Formula; Method; Result
P-4m2 InGaAs2(100) [zincblende (110)] on F-43m VFeSb(110); r2SCAN+rVV10; "work of separation 2.40 J/m²; shortest distance across 2.30 Å; interface dipole -0.0141 eV"
cubic AlP(100) on rock-salt LuN(100); r2SCAN+rVV10; "work of separation 1.63 J/m²; shortest distance across 1.91 Å; interface dipole 1.89 eV"
tetragonal Ag2BaGeS4(100) on cubic Ge(111); r2SCAN+rVV10; "work of separation 1.23 J/m²; shortest distance across 2.31 Å; interface dipole -0.182 eV"
hexagonal MnBi(10-10) on hexagonal WN(10-10); r2SCAN+rVV10; "work of separation 0.48 J/m²; shortest distance across 3.11 Å; contact potential -0.69 eV"
hexagonal La(0001) on fluorite-type NiSi2(110), coincidence cell 3; r2SCAN+rVV10; "work of separation 2.75 J/m²; shortest distance across 2.83 Å; contact potential -1.34 eV"
hexagonal Pt2B(0001) on C15 YRh2(111); r2SCAN+rVV10; "work of separation 4.96 J/m²; shortest distance across 2.74 Å; contact potential 2.02 eV"
tetragonal ZnSnAs2(100) on orthorhombic Cs2Se3(010); r2SCAN+rVV10; "work of separation 0.387 J/m²; shortest distance across 2.51 Å; interface dipole 1.69 eV"
Pnma GeS(001) on Fd-3m Y2Ti2O7(110); r2SCAN+rVV10; "work of separation 0.623 J/m²; shortest distance across 1.89 Å; interface dipole 1.34 eV"